crystal; symmetry; case; functional; remark; result
Mn2TiS4(010) surface; C2/m; 4.9 Å thin film; PBEsol+DMFT; -; "largest lasting moment of a d shell in the paramagnet 3.773 μB; largest instantaneous moment of a d shell 3.921 μB"
HfFeMg4; F-43m; -; PBEsol+DMFT; not the ground state; "largest lasting moment of a d shell in the paramagnet 1.672 μB; largest instantaneous moment of a d shell 2.367 μB"
Mn3CuAl4; Pmmm; (001) in-plane biaxial strain of +2.4%; PBEsol+DMFT; -; "largest lasting moment of a d shell in the paramagnet 2.139 μB; largest instantaneous moment of a d shell 2.667 μB"
Ba3NbCr2O9; P-3m1; neutral Nb_Cr center, periodic cell with 30 atoms; PBEsol+DMFT; -; "largest lasting moment of a d shell in the paramagnet 2.881 μB; largest instantaneous moment of a d shell 3.037 μB"
TiSTe; I212121; -; PBEsol+DMFT; -; "largest lasting moment of a d shell in the paramagnet 0.077 μB; largest instantaneous moment of a d shell 1.510 μB"
LaPd2Ga; R-3m; -; PBEsol+DMFT; -; "largest lasting moment of a d shell in the paramagnet 0.004 μB; largest instantaneous moment of a d shell 0.728 μB; mass enhancement of the quasiparticles 1.009"
Ba3ScMn2O9; P-3m1; -; PBEsol+DMFT; doubtful: the run may have ended in a false, metastable or unconverged electronic or spin state; "largest lasting moment of a d shell in the paramagnet 2.289 μB; largest instantaneous moment of a d shell 2.732 μB"
NaNiTl2F6; I4/mmm; on the lattice of NaPdTl2F6; PBEsol+DMFT; -; "largest lasting moment of a d shell in the paramagnet 1.831 μB; largest instantaneous moment of a d shell 1.872 μB"
L10 NiPt; P4/mmm; +4.5% shear strain between [001] and [100]; PBEsol+DMFT; -; "largest lasting moment of a d shell in the paramagnet 0.330 μB; largest instantaneous moment of a d shell 1.065 μB; mass enhancement of the quasiparticles 1.652"
TaRhRu2; I-4m2; -; PBEsol+DMFT; -; "largest lasting moment of a d shell in the paramagnet 0.138 μB; largest instantaneous moment of a d shell 1.547 μB; mass enhancement of the quasiparticles 1.159"
Mn2NiPt9; P-3m1; -; PBEsol+DMFT; -; "largest lasting moment of a d shell in the paramagnet 3.896 μB; largest instantaneous moment of a d shell 4.011 μB"
VTaFe4; F-43m; -; PBEsol+DMFT; -; "largest lasting moment of a d shell in the paramagnet 0.814 μB; largest instantaneous moment of a d shell 2.055 μB; mass enhancement of the quasiparticles 2.029"
L10 CoPt; P4/mmm; -; PBEsol+DMFT; -; "largest lasting moment of a d shell in the paramagnet 1.408 μB; largest instantaneous moment of a d shell 1.850 μB"
Zr5MnSb3; P6_3/mcm; Nb_Zr center (8-fold site), substitution level 1/20; PBEsol+DMFT; -; "largest lasting moment of a d shell in the paramagnet 3.095 μB; largest instantaneous moment of a d shell 3.366 μB"
VW2(001) surface; I4/mmm; 9.2 Å thin film; PBEsol+DMFT; -; "largest lasting moment of a d shell in the paramagnet 0.147 μB; largest instantaneous moment of a d shell 1.745 μB; mass enhancement of the quasiparticles 1.040"
HfZrMnFe; F-43m; neutral V_Zr center, periodic cell with 32 atoms; PBEsol+DMFT; -; "largest lasting moment of a d shell in the paramagnet 1.191 μB; largest instantaneous moment of a d shell 2.163 μB"
PdZrF6; R-3; at 3 GPa; PBEsol+DMFT; -; "largest lasting moment of a d shell in the paramagnet 1.842 μB; largest instantaneous moment of a d shell 1.882 μB"
Ti2Co5NiAl4; I4/mmm; -; PBEsol+DMFT; -; "largest lasting moment of a d shell in the paramagnet 0.284 μB; largest instantaneous moment of a d shell 1.592 μB; mass enhancement of the quasiparticles 1.472"
TaMnPtRh; I-4m2; -; PBEsol+DMFT; -; "largest lasting moment of a d shell in the paramagnet 3.057 μB; largest instantaneous moment of a d shell 3.333 μB"
CrMoAs2; Pmc2_1; under 8 GPa pressure; PBEsol+DMFT; -; "largest lasting moment of a d shell in the paramagnet 0.731 μB; largest instantaneous moment of a d shell 2.109 μB; mass enhancement of the quasiparticles 1.491"
VMnIrNi; Pmmm; -; PBEsol+DMFT; -; "largest lasting moment of a d shell in the paramagnet 2.250 μB; largest instantaneous moment of a d shell 2.877 μB"
CrAlF6; P-31c; neutral V_F center, periodic cell with 48 atoms; PBEsol+DMFT; -; "largest lasting moment of a d shell in the paramagnet 3.925 μB; largest instantaneous moment of a d shell 3.959 μB"
RhAl3; Pm-3n; -; PBEsol+DMFT; -; "largest lasting moment of a d shell in the paramagnet 0.030 μB; largest instantaneous moment of a d shell 1.148 μB; mass enhancement of the quasiparticles 1.042"
inverse Heusler Mn2CoAl; -; Na_Al center, substitution level 1/8; PBEsol+DMFT; -; "largest lasting moment of a d shell in the paramagnet 2.431 μB; largest instantaneous moment of a d shell 2.886 μB"